Simulation summary

DFT (PBE) gives Na2KTe3 (space group No. 189) a cell volume V of 436.9 Å³, a number of formula units Z of 2 and a volume per atom of 36.41 Å³.
DFT (PBE) gives hafnium germanate (space group No. 65) a cell volume V (Z = 2) of 137.4 Å³ and a volume per atom of 11.45 Å³.
DFT (PBEsol) predicts that WV (space group No. 221) has a unit cell volume (Z = 1) of 28.36 Å³ and a volume per atom of 14.18 Å³.
PET-OMat-S (machine-learned potential) gives In2Ga7BN10 (space group No. 1) a unit cell volume (Z = 1) of 235.9 Å³.